- double perovskite La₂MgPtO₆, substitutional nitrogen impurity at the oxygen site (N(O)), Wyckoff position 4e at (0.26, 0.71, 0.04): r²SCAN with HSE06 band edges zero-phonon energy for electron capture at a centre of charge 0 2.15 eV, dFC (electron capture, initial charge state 0) 0.77 eV, ⟨ħω⟩ (e⁻ capture, initial q = 0) 54 meV, peak photon energy emitted if electron capture by the 0 charge state is radiative 1.38 eV
- triclinic Al1 Ba2 Se5 Y1 (P1̄, No. 2), substitutional magnesium impurity at the yttrium site (Mg(Y)): r²SCAN+rVV10 with HSE06 band edges zero-phonon energy for electron capture at a centre of charge 0 2.01 eV, dFC (electron capture, initial charge state 0) 0.80 eV, ⟨ħω⟩ (e⁻ capture, initial q = 0) 21 meV, lower limit of the Huang-Rhys parameter for electron capture at q = 0 38.3, classical nonradiative multiphonon (NMP) barrier for electron capture in charge state 0 0.45 eV, peak photon energy emitted if electron capture by the 0 charge state is radiative 1.21 eV
- monoclinic Bi3 La1 Te6 (P2₁/m, No. 11), tellurium interstitial (Teᵢ): r²SCAN+rVV10 with HSE06 band edges zero-phonon line (ZPL) for hole capture at q = +1 0.58 eV, Franck-Condon shift dFC for capture of a hole by a center of charge +1 0.24 eV, mean phonon energy of the q → q + 1 hole-capture transition with q = +1 11 meV, Huang–Rhys factor S (lower bound, hole capture, q = +1) 21.1, classical activation barrier to radiationless hole capture at a centre of charge +1 0.12 eV, free-to-bound emission peak (radiative hole capture, initial q = +1) 0.34 eV
- triclinic Ag10 S11 Si3 (P1̄, No. 2), sulfur vacancy (V(S)), Wyck. 2i, x/a = 0.28, y/b = 0.16, z/c = 0.61: r²SCAN with HSE06 band edges (remark: further charges may be stable) zero-phonon energy for electron capture at a centre of charge +2 1.11 eV, dFC (electron capture, initial charge state +2) 0.57 eV, ⟨ħω⟩ (e⁻ capture, initial q = +2) 28 meV, classical nonradiative multiphonon (NMP) barrier for electron capture in charge state +2 0.13 eV, peak photon energy emitted if electron capture by the +2 charge state is radiative 0.54 eV, PL band width W(300 K) for electron capture by the +2 state 0.42 eV
- Y2O2Te (I4/mmm), interstitial Y: r²SCAN with HSE06 band edges (remark: further charges may be stable) zero-phonon energy for electron capture at a centre of charge +3 0.89 eV, dFC (electron capture, initial charge state +3) 0.41 eV, ⟨ħω⟩ (e⁻ capture, initial q = +3) 30 meV, lower limit of the Huang-Rhys parameter for electron capture at q = +3 13.5, classical nonradiative multiphonon (NMP) barrier for electron capture in charge state +3 0.15 eV, peak photon energy emitted if electron capture by the +3 charge state is radiative 0.49 eV
- cubic ordered GaSb₀.₇₅As₀.₂₅ (P4̄3m, No. 215), antimony-on-gallium antisite defect (Sb(Ga)): r²SCAN+rVV10 with HSE06 band edges (remark: further charges may be stable) zero-phonon energy for electron capture at a centre of charge +2 0.30 eV, dFC (electron capture, initial charge state +2) 0.16 eV, ⟨ħω⟩ (e⁻ capture, initial q = +2) 17 meV, lower limit of the Huang-Rhys parameter for electron capture at q = +2 9.2, classical nonradiative multiphonon (NMP) barrier for electron capture in charge state +2 0.03 eV
- YMo2SbO9 (C2/c), Cr on Mo's site, site 8f at 0.25 0.19 0.7: r²SCAN with HSE06 band edges (remark: further charges may be stable) zero-phonon line (ZPL) for hole capture at q = -1 3.04 eV, Franck-Condon shift dFC for capture of a hole by a center of charge -1 1.04 eV, mean phonon energy of the q → q + 1 hole-capture transition with q = -1 81 meV, Huang–Rhys factor S (lower bound, hole capture, q = -1) 12.9, classical activation barrier to radiationless hole capture at a centre of charge -1 0.96 eV, free-to-bound emission peak (radiative hole capture, initial q = -1) 2.00 eV
- hexagonal lithium phosphide, substitutional carbon impurity at the phosphorus site (C(P)): r²SCAN with HSE06 band edges zero-phonon line (ZPL) for hole capture at q = -1 0.99 eV, Franck-Condon shift dFC for capture of a hole by a center of charge -1 0.31 eV, mean phonon energy of the q → q + 1 hole-capture transition with q = -1 47 meV, Huang–Rhys factor S (lower bound, hole capture, q = -1) 6.6, classical activation barrier to radiationless hole capture at a centre of charge -1 0.37 eV, free-to-bound emission peak (radiative hole capture, initial q = -1) 0.68 eV
- Ba2Ge2Te5 (Pna21), Br on Te's site, site 4a at 0.08 0.7 0.55: r²SCAN+rVV10 with HSE06 band edges zero-phonon line (ZPL) for hole capture at q = 0 1.09 eV, Franck-Condon shift dFC for capture of a hole by a center of charge 0 0.33 eV, mean phonon energy of the q → q + 1 hole-capture transition with q = 0 12 meV, Huang–Rhys factor S (lower bound, hole capture, q = 0) 26.9, classical activation barrier to radiationless hole capture at a centre of charge 0 0.43 eV, free-to-bound emission peak (radiative hole capture, initial q = 0) 0.75 eV
- La2WO6 (Pmn21), Cl on O's site, site 2a at 0 0.45 0.54: r²SCAN with HSE06 band edges (remark: further charges may be stable) zero-phonon line (ZPL) for hole capture at q = 0 3.29 eV, Franck-Condon shift dFC for capture of a hole by a center of charge 0 0.96 eV, mean phonon energy of the q → q + 1 hole-capture transition with q = 0 68 meV, Huang–Rhys factor S (lower bound, hole capture, q = 0) 14.0, classical activation barrier to radiationless hole capture at a centre of charge 0 1.43 eV, free-to-bound emission peak (radiative hole capture, initial q = 0) 2.34 eV
- tetragonal magnesium fluoride, substitutional lithium impurity at the magnesium site (Li(Mg)): r²SCAN with HSE06 band edges (remark: further charges may be stable) zero-phonon energy for electron capture at a centre of charge 0 6.58 eV, dFC (electron capture, initial charge state 0) 2.07 eV, ⟨ħω⟩ (e⁻ capture, initial q = 0) 52 meV, lower limit of the Huang-Rhys parameter for electron capture at q = 0 39.8, classical nonradiative multiphonon (NMP) barrier for electron capture in charge state 0 2.47 eV, peak photon energy emitted if electron capture by the 0 charge state is radiative 4.51 eV
- BaSO4 (Pnma), N on O's site, site 4c at 0.41 0.25 0.89: r²SCAN with HSE06 band edges zero-phonon energy for electron capture at a centre of charge 0 5.15 eV, dFC (electron capture, initial charge state 0) 1.71 eV, ⟨ħω⟩ (e⁻ capture, initial q = 0) 81 meV, peak photon energy emitted if electron capture by the 0 charge state is radiative 3.44 eV, PL band width W(300 K) for electron capture by the 0 state 0.92 eV
- monoclinic sodium silicide (NaSi) (C2/c, No. 15), substitutional arsenic impurity at the silicon site (As(Si)), 8f site at (0.06, 0.2, 0.69): r²SCAN with HSE06 band edges zero-phonon line (ZPL) for hole capture at q = 0 0.97 eV, Franck-Condon shift dFC for capture of a hole by a center of charge 0 0.84 eV, mean phonon energy of the q → q + 1 hole-capture transition with q = 0 18 meV, Huang–Rhys factor S (lower bound, hole capture, q = 0) 45.4, classical activation barrier to radiationless hole capture at a centre of charge 0 0.00 eV
- rhombohedral Ca1 O6 Y2 Zr1 (R3, No. 146), substitutional aluminum impurity at the zirconium site (Al(Zr)): r²SCAN with HSE06 band edges (remark: further charges may be stable) zero-phonon energy for electron capture at a centre of charge 0 4.65 eV, dFC (electron capture, initial charge state 0) 1.29 eV, ⟨ħω⟩ (e⁻ capture, initial q = 0) 54 meV, lower limit of the Huang-Rhys parameter for electron capture at q = 0 24.0, classical nonradiative multiphonon (NMP) barrier for electron capture in charge state 0 2.18 eV, peak photon energy emitted if electron capture by the 0 charge state is radiative 3.36 eV
- alpha-molybdenum ditelluride, substitutional promethium impurity at the molybdenum site (Pm(Mo)): r²SCAN+rVV10 with HSE06 band edges (remark: further charges may be stable) zero-phonon energy for electron capture at a centre of charge 0 0.74 eV, dFC (electron capture, initial charge state 0) 0.08 eV, peak photon energy emitted if electron capture by the 0 charge state is radiative 0.66 eV, PL band width W(300 K) for electron capture by the 0 state 0.15 eV
- monoclinic zirconium molybdate (ZrMo₂O₈) (C2/m, No. 12), hydrogen interstitial (Hᵢ): DD-RSH-CAM (remark: further charges may be stable) zero-phonon line (ZPL) for hole capture at q = 0 4.31 eV, Franck-Condon shift dFC for capture of a hole by a center of charge 0 1.32 eV, mean phonon energy of the q → q + 1 hole-capture transition with q = 0 96 meV, Huang–Rhys factor S (lower bound, hole capture, q = 0) 13.7, classical activation barrier to radiationless hole capture at a centre of charge 0 1.71 eV, free-to-bound emission peak (radiative hole capture, initial q = 0) 3.00 eV
- tetragonal YNbO4 (I41/a), Co on Nb's site: r²SCAN with HSE06 band edges (remark: further charges may be stable) zero-phonon energy for electron capture at a centre of charge -1 2.88 eV, dFC (electron capture, initial charge state -1) 0.89 eV, ⟨ħω⟩ (e⁻ capture, initial q = -1) 66 meV, lower limit of the Huang-Rhys parameter for electron capture at q = -1 13.6, classical nonradiative multiphonon (NMP) barrier for electron capture in charge state -1 1.11 eV, peak photon energy emitted if electron capture by the -1 charge state is radiative 1.99 eV
- brannerite-type ZnV2O6 (C2/m), V vacancy: hybrid DFT (HSE06) (remark: further charges may be stable) zero-phonon energy for electron capture at a centre of charge 0 2.37 eV, dFC (electron capture, initial charge state 0) 2.04 eV
- YAl3N4 (Cm), N vacancy, site 2a at 0.57 0 0.27: r²SCAN with HSE06 band edges (remark: further charges may be stable) zero-phonon energy for electron capture at a centre of charge +2 2.13 eV, dFC (electron capture, initial charge state +2) 0.82 eV, ⟨ħω⟩ (e⁻ capture, initial q = +2) 47 meV, lower limit of the Huang-Rhys parameter for electron capture at q = +2 17.4, classical nonradiative multiphonon (NMP) barrier for electron capture in charge state +2 0.52 eV, peak photon energy emitted if electron capture by the +2 charge state is radiative 1.31 eV
- monoclinic tin(II) monofluorophosphate (SnPO₃F) (P2₁/c, No. 14), tin interstitial (Snᵢ): r²SCAN+rVV10 with HSE06 band edges zero-phonon line (ZPL) for hole capture at q = -1 2.95 eV, Franck-Condon shift dFC for capture of a hole by a center of charge -1 0.76 eV, mean phonon energy of the q → q + 1 hole-capture transition with q = -1 56 meV, classical activation barrier to radiationless hole capture at a centre of charge -1 1.59 eV, free-to-bound emission peak (radiative hole capture, initial q = -1) 2.19 eV, emission FWHM at room temperature for hole capture in charge state -1 0.54 eV
- rhombohedral ordered Ga₀.₂₅Al₁.₇₅O₃ (R3̄, No. 148), substitutional nitrogen impurity at the oxygen site (N(O)), 18f site at (0.0, 0.16, 0.25): hybrid DFT (HSE06) zero-phonon energy for electron capture at a centre of charge 0 4.63 eV, dFC (electron capture, initial charge state 0) 1.58 eV, ⟨ħω⟩ (e⁻ capture, initial q = 0) 77 meV, lower limit of the Huang-Rhys parameter for electron capture at q = 0 20.5, classical nonradiative multiphonon (NMP) barrier for electron capture in charge state 0 1.47 eV, peak photon energy emitted if electron capture by the 0 charge state is radiative 3.05 eV
- CuAlS2 (P-4m2), Ni on Cu's site: r²SCAN with HSE06 band edges zero-phonon energy for electron capture at a centre of charge +1 1.93 eV, dFC (electron capture, initial charge state +1) 0.21 eV, ⟨ħω⟩ (e⁻ capture, initial q = +1) 37 meV, lower limit of the Huang-Rhys parameter for electron capture at q = +1 5.6, classical nonradiative multiphonon (NMP) barrier for electron capture in charge state +1 3.51 eV, peak photon energy emitted if electron capture by the +1 charge state is radiative 1.72 eV
- chalcopyrite silver gallium sulfide (I4̄2d, No. 122), sulfur vacancy (V(S)): r²SCAN with HSE06 band edges zero-phonon line (ZPL) for hole capture at q = -1 1.73 eV, Franck-Condon shift dFC for capture of a hole by a center of charge -1 0.30 eV, mean phonon energy of the q → q + 1 hole-capture transition with q = -1 27 meV, Huang–Rhys factor S (lower bound, hole capture, q = -1) 11.2, classical activation barrier to radiationless hole capture at a centre of charge -1 1.69 eV, free-to-bound emission peak (radiative hole capture, initial q = -1) 1.43 eV
- cubic Bi1 Rh1 S1 (P2₁3, No. 198), rhodium vacancy (V(Rh)): r²SCAN with HSE06 band edges (remark: further charges may be stable) zero-phonon line (ZPL) for hole capture at q = -2 0.58 eV, Franck-Condon shift dFC for capture of a hole by a center of charge -2 0.04 eV, free-to-bound emission peak (radiative hole capture, initial q = -2) 0.54 eV, emission FWHM at room temperature for hole capture in charge state -2 0.10 eV
- orthorhombic strontium indium sulfide (SrIn₂S₄) (Fddd, No. 70), sulfur vacancy (V(S)), Wyckoff site 32h, x = 0.0, y = 0.09, z = 0.5: r²SCAN+rVV10 with HSE06 band edges (remark: further charges may be stable) zero-phonon line (ZPL) for hole capture at q = +1 1.85 eV, Franck-Condon shift dFC for capture of a hole by a center of charge +1 1.47 eV, mean phonon energy of the q → q + 1 hole-capture transition with q = +1 14 meV, Huang–Rhys factor S (lower bound, hole capture, q = +1) 106.5, classical activation barrier to radiationless hole capture at a centre of charge +1 0.02 eV
- monoclinic F5 Sr1 Y1 (C2/c, No. 15), yttrium-on-strontium antisite defect (Y(Sr)): r²SCAN with HSE06 band edges zero-phonon line (ZPL) for hole capture at q = 0 8.24 eV, Franck-Condon shift dFC for capture of a hole by a center of charge 0 2.20 eV, mean phonon energy of the q → q + 1 hole-capture transition with q = 0 35 meV, Huang–Rhys factor S (lower bound, hole capture, q = 0) 63.4, classical activation barrier to radiationless hole capture at a centre of charge 0 4.14 eV, free-to-bound emission peak (radiative hole capture, initial q = 0) 6.04 eV
- AgGaGeS4 (I-4), Pr on Ag's site: r²SCAN with HSE06 band edges zero-phonon line (ZPL) for hole capture at q = +1 1.81 eV, Franck-Condon shift dFC for capture of a hole by a center of charge +1 1.15 eV, mean phonon energy of the q → q + 1 hole-capture transition with q = +1 21 meV, classical activation barrier to radiationless hole capture at a centre of charge +1 0.09 eV, free-to-bound emission peak (radiative hole capture, initial q = +1) 0.66 eV, emission FWHM at room temperature for hole capture in charge state +1 0.59 eV
- 3C-silicon carbide (F4̄3m, No. 216), substitutional molybdenum impurity at the silicon site (Mo(Si)): DD-RSH-CAM zero-phonon line (ZPL) for hole capture at q = 0 1.32 eV, Franck-Condon shift dFC for capture of a hole by a center of charge 0 0.33 eV, mean phonon energy of the q → q + 1 hole-capture transition with q = 0 92 meV, Huang–Rhys factor S (lower bound, hole capture, q = 0) 3.5, classical activation barrier to radiationless hole capture at a centre of charge 0 0.75 eV, free-to-bound emission peak (radiative hole capture, initial q = 0) 0.99 eV
- cinnabar (HgS) (P3221), Hg vacancy: r²SCAN+rVV10 with HSE06 band edges zero-phonon line (ZPL) for hole capture at q = +1 1.27 eV, mean phonon energy of the q → q + 1 hole-capture transition with q = +1 14 meV
- BaW2TeO9 (P21), interstitial H: r²SCAN with HSE06 band edges zero-phonon line (ZPL) for hole capture at q = 0 3.40 eV, Franck-Condon shift dFC for capture of a hole by a center of charge 0 1.33 eV, mean phonon energy of the q → q + 1 hole-capture transition with q = 0 47 meV, Huang–Rhys factor S (lower bound, hole capture, q = 0) 28.2, classical activation barrier to radiationless hole capture at a centre of charge 0 0.80 eV, free-to-bound emission peak (radiative hole capture, initial q = 0) 2.07 eV
- gamma-TeO2 (P212121), Fe on Te's site: r²SCAN with HSE06 band edges zero-phonon line (ZPL) for hole capture at q = -2 2.92 eV, Franck-Condon shift dFC for capture of a hole by a center of charge -2 1.15 eV, mean phonon energy of the q → q + 1 hole-capture transition with q = -2 50 meV, Huang–Rhys factor S (lower bound, hole capture, q = -2) 23.0, classical activation barrier to radiationless hole capture at a centre of charge -2 0.68 eV, free-to-bound emission peak (radiative hole capture, initial q = -2) 1.77 eV
- rhombohedral barium titanate, substitutional tantalum impurity at the titanium site (Ta(Ti)): r²SCAN with HSE06 band edges (remark: further charges may be stable) zero-phonon line (ZPL) for hole capture at q = 0 3.53 eV, Franck-Condon shift dFC for capture of a hole by a center of charge 0 0.50 eV, mean phonon energy of the q → q + 1 hole-capture transition with q = 0 74 meV, Huang–Rhys factor S (lower bound, hole capture, q = 0) 6.7, classical activation barrier to radiationless hole capture at a centre of charge 0 4.59 eV, free-to-bound emission peak (radiative hole capture, initial q = 0) 3.03 eV